- ordered Li3As0.5P0.5 (#187), (1+1) SL: PBEsol crystal density 2.040 g/cm^3, average nearest-neighbour interatomic distance 2.480 Å, cell parameter a 4.266 Å, c-axis lattice parameter 7.617 Å, mean P–neighbor distance (11 nearest neighbors) 2.633 Å, mean As–neighbor distance (11 nearest neighbors) 2.656 Å
- BaPbTi2O6 (P4mm), 1 + 1 superlattice: MACE-MPA-0 (machine-learned potential) volume per atom 13.4 Å^3/atom
- WSn3S6Te2 (P3m1), on the lattice of WMo3S6Te2: MS0 theoretical E_gap 0.00 eV
- Lu2ZnSe4 (#227): HSE06 theoretical E_gap 1.08 eV
- Al2S2Se (#9): HISS+SOC lowest Γ-point phonon frequency excluding acoustic modes (imaginary reported as negative) 76.41 1/cm
- SrBi2O6 (#193), (10-10) slab, terminated by half a layer of SrO2 over Bi: r²SCAN O surface-atom displacement along the outward normal, referenced to the slab center 0.04 Å, Sr surface-atom displacement along the outward normal, referenced to the slab center -0.70 Å
- C8H3F2NO (P212121): r2SCAN+rVV10 average QTAIM charge of C 0.41 e, average QTAIM charge of H 0.15 e, average QTAIM charge of O -1.16 e, average QTAIM charge of N -1.23 e, average QTAIM charge of F -0.68 e
- Cs4Sn2Te7 (C2/c): r2SCAN + SOC valence-band spin-splitting energy 0.00 meV, coefficient α of the SOC-induced valence-band spin splitting 0.00 eV Å, spin-splitting energy ΔE (CB) 0.00 meV, conduction band spin splitting parameter αc 0.00 eV Å